## SrCaZnSbAs (space group No. 36)
r2SCAN+rVV10 results
antimony electric field gradient (Vzz): -14.9 ×10²¹ V/m²
ηQ(Sb): 0.27
unsigned quadrupole coupling constant (QCC) of Sb: 196 MHz
highest NQR transition frequency for Sb: 57.8 MHz
arsenic electric field gradient (Vzz): 11.5 ×10²¹ V/m²
ηQ(As): 0.59

## Sc5Pd6Ga (space group No. 71)
r2SCAN results
gallium electric field gradient (Vzz): 1.36 ×10²¹ V/m²
ηQ(Ga): 0.54
unsigned quadrupole coupling constant (QCC) of Ga: 5.63 MHz
highest NQR transition frequency for Ga: 2.95 MHz

## La3CBi (space group No. 62)
r2SCAN+rVV10 results
carbon electric field gradient (Vzz): -1.09 ×10²¹ V/m²
ηQ(C): 0.82
bismuth electric field gradient (Vzz): -13.5 ×10²¹ V/m²
ηQ(Bi): 0.52
unsigned quadrupole coupling constant (QCC) of Bi: 138 MHz
highest NQR transition frequency for Bi: 22.5 MHz

## C5H12ClN3O2 (space group P21)
r2SCAN+rVV10 results
chlorine electric field gradient (Vzz): -3.07 ×10²¹ V/m²
ηQ(Cl): 0.46
unsigned quadrupole coupling constant (QCC) of Cl: 6.07 MHz
highest NQR transition frequency for Cl: 3.14 MHz

## BaSF (space group C2/m)
r2SCAN results
barium electric field gradient (Vzz): 5.56 ×10²¹ V/m²
ηQ(Ba): 0.43
unsigned quadrupole coupling constant (QCC) of Ba: 31.7 MHz
highest NQR transition frequency for Ba: 16.4 MHz
sulfur electric field gradient (Vzz): 27.6 ×10²¹ V/m²
ηQ(S): 0.09

## Be2MnF6 (space group No. 15)
r2SCAN+U results
beryllium electric field gradient (Vzz): -0.17 ×10²¹ V/m²
ηQ(Be): 0.99
unsigned quadrupole coupling constant (QCC) of Be: 0.217 MHz
highest NQR transition frequency for Be: 0.125 MHz
manganese electric field gradient (Vzz): -2.01 ×10²¹ V/m²
ηQ(Mn): 0.82

## parkerite-type Ni3Bi2S2
r2SCAN results
sulfur electric field gradient (Vzz): -1.96 ×10²¹ V/m²
ηQ(S): 0.59
unsigned quadrupole coupling constant (QCC) of S: 3.29 MHz
highest NQR transition frequency for S: 1.74 MHz

## C3H8BrNPd (space group No. 14)
r2SCAN+rVV10 results
nitrogen electric field gradient (Vzz): -4.39 ×10²¹ V/m²
ηQ(N): 0.03
unsigned quadrupole coupling constant (QCC) of N: 2.17 MHz
highest NQR transition frequency for N: 1.64 MHz
bromine electric field gradient (Vzz): 22.8 ×10²¹ V/m²
ηQ(Br): 0.15

## IrAuSn4 (space group P4/mmm)
r2SCAN results
tin electric field gradient (Vzz): 11.3 ×10²¹ V/m²
ηQ(Sn): 0.98

## Ba(NH2)2 (space group No. 141)
r2SCAN results
barium electric field gradient (Vzz): -7.22 ×10²¹ V/m²
ηQ(Ba): 0.00
unsigned quadrupole coupling constant (QCC) of Ba: 41.2 MHz
highest NQR transition frequency for Ba: 20.6 MHz
nitrogen electric field gradient (Vzz): -7.77 ×10²¹ V/m²
ηQ(N): 0.78

## Ba6AgAs (space group No. 163)
r2SCAN results
barium electric field gradient (Vzz): -13.4 ×10²¹ V/m²
unsigned quadrupole coupling constant (QCC) of Ba: 76.2 MHz
highest NQR transition frequency for Ba: 38.3 MHz

## Ti2NbMo (space group C2/m)
r2SCAN results
niobium electric field gradient (Vzz): -2.30 ×10²¹ V/m²
ηQ(Nb): 0.73
unsigned quadrupole coupling constant (QCC) of Nb: 17.8 MHz
highest NQR transition frequency for Nb: 2.83 MHz
molybdenum electric field gradient (Vzz): 4.04 ×10²¹ V/m²
ηQ(Mo): 0.91

## Mg14CrVO16 (space group No. 123)
r2SCAN+U results
chromium electric field gradient (Vzz): 13.6 ×10²¹ V/m²
ηQ(Cr): 0.00
unsigned quadrupole coupling constant (QCC) of Cr: 49.3 MHz
highest NQR transition frequency for Cr: 24.7 MHz
vanadium electric field gradient (Vzz): -1.55 ×10²¹ V/m²
ηQ(V): 0.00

## La2PBr2 (space group P-3m1)
r2SCAN+rVV10 results
lanthanum electric field gradient (Vzz): 0.18 ×10²¹ V/m²
ηQ(La): 0.00
unsigned quadrupole coupling constant (QCC) of La: 0.911 MHz
highest NQR transition frequency for La: 0.195 MHz
phosphorus electric field gradient (Vzz): 0.38 ×10²¹ V/m²
ηQ(P): 0.00

## NaZnInCl6 (space group No. 163)
r2SCAN+rVV10 results
chlorine electric field gradient (Vzz): -11.0 ×10²¹ V/m²
ηQ(Cl): 0.59
unsigned quadrupole coupling constant (QCC) of Cl: 21.8 MHz
highest NQR transition frequency for Cl: 11.5 MHz

## Sr4PdSn (space group No. 15)
r2SCAN results
palladium electric field gradient (Vzz): 7.31 ×10²¹ V/m²
ηQ(Pd): 0.11
unsigned quadrupole coupling constant (QCC) of Pd: 117 MHz
highest NQR transition frequency for Pd: 34.9 MHz
tin electric field gradient (Vzz): 10.2 ×10²¹ V/m²
ηQ(Sn): 0.10